According to DFT-r2SCAN, LiTaO2 (R3m) has a conventional cell volume (hexagonal axes, Z = 3) of 122.2 Å³.
At the DFT-r2SCAN level, Cs2AlF7 (P4/mmm, No. 123) shows a conventional cell volume (10 atoms) of 169.3 Å³.
According to r2SCAN+rVV10, Ba2BiInS5 (Cmc21) has a conventional cell volume of 978.1 Å³, a number of atoms in the cell of 36 and a volume per atom of 27.17 Å³.
At the r2SCAN+rVV10 level, C16H8Cl2N6NiO4 (P-1, No. 2) shows a conventional cell volume (Z = 1) of 372.6 Å³ and a volume per atom of 10.07 Å³.
At the r2SCAN+rVV10 level, GdIBrCl (Cmc21) shows a conventional cell volume (Z = 4) of 482.6 Å³ and a volume per atom of 30.16 Å³.
According to mBEEF, AgCuAl2Te4 (I-4, No. 82) has a conventional cell volume (16 atoms) of 459.2 Å³.
According to DFT-r2SCAN, YRhZn2Cd2 (Imm2, No. 44) has a conventional cell volume of 214.6 Å³, a number of atoms in the cell of 12 and a volume per atom of 17.88 Å³.
At the DFT-PBE level, Pb4Sn2S4TeSe (Amm2, No. 38) shows a conventional cell volume of 710.6 Å³ and a number of formula units Z of 2.
According to PET-OMat-S (machine-learned potential), cubic BaZrO3 has a conventional cell volume (5 atoms) of 75.93 Å³.
According to DFT-r2SCAN, Sc4SnC2Se (P-6m2) has a conventional cell volume (Z = 1) of 139.7 Å³ and a volume per atom of 17.47 Å³.
According to DFT-r2SCAN, LaTi3SnSb3 (Fmmm, No. 69) has a conventional cell volume (64 atoms) of 1480 Å³.
At the DFT-r2SCAN level, BaMnZn2GeAs (Cmcm, No. 63) shows a conventional cell volume of 518.6 Å³ and a number of atoms in the cell of 24.
According to MEAM (force field), Mn2Fe3 (Fmmm, No. 69) has a conventional cell volume (20 atoms) of 239.3 Å³.
According to DFT-r2SCAN, CrNi6Ir (I4/mmm) has a conventional cell volume (16 atoms) of 180.6 Å³ and a volume per atom of 11.29 Å³.
At the DFT-r2SCAN level, HfTiRe (I4mm, No. 107) shows a conventional cell volume of 106.0 Å³, a number of formula units Z of 2 and a volume per atom of 17.67 Å³.
According to rev-vdW-DF2, Ge2BiSb3Te8 (R3m, No. 160) has a conventional cell volume (hexagonal axes) of 1324 Å³ and a number of atoms in the cell of 42.
At the DFT-PBEsol level, face-centered tetragonal In shows a conventional cell volume (2 atoms) of 51.19 Å³.
According to PET-OMat-S (machine-learned potential), Ti2NbVSi4 (Pmm2) has a conventional cell volume of 118.5 Å³ and a number of formula units Z of 1.
According to PBE+D3(BJ), PtSSe (P21/m, No. 11) has a conventional cell volume (Z = 2) of 111.5 Å³ and a volume per atom of 18.58 Å³.
According to r2SCAN+rVV10, Pt2NiGe3 (R3m, No. 160) has a conventional cell volume (hexagonal axes) of 301.2 Å³ and a number of formula units Z of 3.
At the DFT-r2SCAN level, In3Al2N5 (C2/m, No. 12) shows a conventional cell volume of 219.5 Å³, a number of formula units Z of 2 and a volume per atom of 10.97 Å³.
At the DFT-HSE06 level, Na2AgBi3ZrS8 (C2/m) shows a conventional cell volume of 728.5 Å³ and a number of atoms in the cell of 30.
At the DFT-r2SCAN level, fcc Ca (Fm-3m) shows a conventional cell volume (4 atoms) of 173.1 Å³.
According to SevenNet-l3i5 (machine-learned potential), NiAs-type NiBi has a conventional cell volume of 79.04 Å³ and a number of atoms in the cell of 4.
According to GFN1-xTB (tight binding), Si11GeN16 (P1, No. 1) has a conventional cell volume of 322.9 Å³ and a number of formula units Z of 1.
According to PET-OMat-S (machine-learned potential), DyCoSi (P4/nmm, No. 129) has a conventional cell volume (6 atoms) of 103.9 Å³.
According to DFT-PBEsol, Ti4SiP3 (P-6m2) has a conventional cell volume (8 atoms) of 122.2 Å³ and a volume per atom of 15.27 Å³.
At the vdW-DF-C09 level, Sb10Se3 (R-3m, No. 166) shows a conventional cell volume (hexagonal axes, Z = 3) of 1149 Å³ and a volume per atom of 29.45 Å³.
According to DFT-PBEsol, gamma-CuCl has a conventional cell volume (8 atoms) of 149.8 Å³.
According to DFT-PBEsol, Na4SrCS (P-6m2, No. 187) has a conventional cell volume of 163.0 Å³ and a number of atoms in the cell of 7.
At the HSEsol level, rock salt GeTe shows a conventional cell volume (Z = 4) of 204.8 Å³.
At the PET-OMat-S (machine-learned potential) level, LaCo2NiCu2 (Cccm, No. 66) shows a conventional cell volume of 356.2 Å³, a number of formula units Z of 4 and a volume per atom of 14.84 Å³.